Calculated properties

| compound | method | remark | result |
|---|---|---|---|
| Fm-3m Rb2PbCl6(100)/P-1 HfZrO4(001) [baddeleyite (001)] stack | r2SCAN+rVV10 | - | separation work 0.36 J m-2; shortest nearest-neighbour distance across the interface 2.73 angstrom; potential step due to the interface dipole -1.66 eV |
| R-3m Ba3P2O8(0001)/P4/nmm BiOBr(001) stack | r2SCAN+rVV10 | - | separation work 0.24 J m-2; shortest nearest-neighbour distance across the interface 3.49 angstrom; potential step due to the interface dipole -0.42 eV |
| Fm-3m HfN(100)/Fm-3m HfC(100) stack | r2SCAN+rVV10 | - | separation work 4.56 J m-2; shortest nearest-neighbour distance across the interface 2.22 angstrom; contact potential Vc -1.90 eV |
| P-3m1 BaMg2As2(0001)/F-43m GaAs(110) stack | r2SCAN+rVV10 | - | separation work 0.73 J m-2; shortest nearest-neighbour distance across the interface 2.52 angstrom; potential step due to the interface dipole -1.25 eV |
| Ta2C(01−11)/Pt3Sn(111) interface | r2SCAN+rVV10 | this method failed its lab check | ideal work of separation (W_sep) 3.74 J m-2; work of adhesion Wad (at most 2γ_metal) 3.42 J m-2; angle of contact 0 ° |
| Pmmn Cu3Ge(100)/Im-3m W(110) stack | r2SCAN+rVV10 | - | separation work 3.88 J m-2; shortest nearest-neighbour distance across the interface 2.48 angstrom; contact potential Vc -0.130 eV |
| P-4m2 InGaP2(100) [zincblende (110)] on Pnnm CaCl2(110) | r2SCAN+rVV10 | - | separation work 0.454 J m-2; shortest nearest-neighbour distance across the interface 2.43 angstrom; potential step due to the interface dipole -0.202 eV |
| P63/mmc PdTe(10-10)/Fm-3m Ba2MgWO6(110) stack | r2SCAN+rVV10 | this method failed a lab check: work of separation | separation work 0.55 J m-2 |
| P213 RuSi(110) on F-43m CdTe(110) | r2SCAN+rVV10 | - | separation work 1.52 J m-2; shortest nearest-neighbour distance across the interface 2.75 angstrom; potential step due to the interface dipole 1.20 eV |
| Fm-3m Cu(111) on Cc Ga2Se3(010), fit 2 | r2SCAN+rVV10 | this method failed a lab check: work of separation | separation work 1.33 J m-2 |
| Fm-3m ThP(100)/R-3c AlF3(11-20) stack | r2SCAN+rVV10 | this method failed a lab check: work of separation | separation work 0.794 J m-2 |
| I4/mmm TiH2(112) on F-43m TiPtSn(110) | r2SCAN+rVV10 | this method failed a lab check: work of separation | separation work 2.53 J m-2 |